First-principles data

Compound	Theory	Remark	Valence offset (film less substrate) [eV]	Conduction offset (film less substrate) [eV]
trigonal tin disulfide (0001)/cubic cesium zirconium chloride (111) heterostructure	r²SCAN+rVV10 with HSE06 band edges	-	0.498	-2.14
P63mc InN(10-10) on Cmcm InVO4(011)	r²SCAN+rVV10 with HSE06 band edges	-	3.07	-0.90
cubic barium telluride (100)/orthorhombic dicalcium germanide (001) heterostructure	r²SCAN+rVV10 with HSE06 band edges	-	-1.97	-0.617
cubic gadolinium oxide (110)/cubic lithium selenide (110) heterostructure	r²SCAN+rVV10 with HSE06 band edges	4f levels left out	-1.73	-0.02
tetragonal tin dioxide (100)/tetragonal magnesium fluoride (110) heterostructure	r²SCAN+rVV10 with HSE06 band edges	-	2.06	-4.72
tetragonal InGaSb2(112) [zincblende (110)]/cubic cadmium selenide (110) heterostructure, lattice match 2	r²SCAN+rVV10	not checked against measurements	1.38	0.31
F-43m GaP(110) on Fddd SrN6(001)	r²SCAN+rVV10 with HSE06 band edges	-	2.41	-0.29
P31c Si3N4(10-10) on Pm-3m SrTiO3(100), fit 2	r²SCAN+rVV10 with HSE06 band edges	-	1.15	3.96